Cs2Sn5Xe3S10 [P-1]
functional: r²SCAN
conventional cell volume: 585.0 Å³
number of formula units Z: 1

orthorhombic Zn3HgSe3Te [Imm2]
functional: Stillinger-Weber (force field)
unit cell volume: 814.4 Å³
number of atoms in the cell: 32
volume per atom: 25.45 Å³

tetragonal SnCd2GeAs4 [I-4]
functional: GGA-PBEsol
cell volume V: 424.6 Å³
number of atoms in the cell: 16

orthorhombic Ti3N [Cmmm]
functional: HSE
unit-cell volume (Z = 2): 108.3 Å³